Simulation summary

r2SCAN with HSE06 band edges predicts that the C_As defect in α-BaZn2As2 (Pnma) (Wyckoff 4c, x = 0.35, y = 0.25, z = 0.04, in the chemical potential limit that most favors the defect) has a defect formation energy at the valence band maximum (q = 0) of 2.63 eV and a defect formation energy at the valence band maximum (q = -1) of 2.64 eV. SCAN+rVV10 gives PNO (Cc) an average volume per atom of 12 Å³ per atom. r2SCAN+rVV10 gives a hcp Lu(0001)/rhombohedral Al2O3(0001) junction a shortest interfacial contact distance of 2.30 Å and an interface dipole Δ of 1.07 eV. r²SCAN gives La2PdSn3 (Cm) an average La-site bond length (first coordination sphere) of 3.555 Å. PET-OMAD-S (machine-learned potential) predicts that ZrTiW4 (F-43m) has a formation energy of 0.0 eV/atom. GGA-PBEsol predicts that MnAu2Ga (Fm-3m) has an average volume per atom of 16 Å³ per atom. TASK gives γ-Ni2SiO4 (remark: doubtful: the pseudopotential, basis or grid may have caused an error) a computed band gap E_g of 2.6 eV. r²SCAN gives BaHfWN4 (P21/m) an unsigned quadrupole coupling constant (QCC) of Hf of 1777 MHz, a max. NQR freq. (Hf) of 381 MHz, an electric field gradient (EFG) V_zz at tungsten nuclei of -33.6 ×10²¹ V/m² and an asymmetry parameter of the electric field gradient at W of 0.26. GGA-PBEsol predicts that a neutral U vacancy in UNi4Zn (F-43m) (24-atom cell) has a mean density of states in a window of roughly ±0.4 eV centred on E_F of 1.092 states/eV per atom. r2SCAN with HSE06 band edges predicts that Se vacancy in Ag2SiSe3 (P21/c) (site 4e at 0.04 0.75 0.85) (remark: further charges may be stable) has a ZPL energy for electron capture by the +2 charge state of 1.26 eV, a relaxation energy for electron capture in charge state +2 of 1.06 eV, an average phonon energy for electron capture in charge state +2 of 17 meV, a S (Huang–Rhys, lower bound) for e⁻ capture at q = +2 of 63.0 and a classical ΔE_b for nonradiative electron capture at charge +2 of 0.01 eV. r²SCAN predicts that Sc6RuGa5 (Cmmm) has a L* of 79, a CIE 1976 a* coordinate of 2, a CIE b* of 1 and a chroma C* of 2. r2SCAN+rVV10 predicts that a random solid solution of Pt(Te0.24S0.76)2 (P-3m1) has an average volume per atom of 21 Å³ per atom.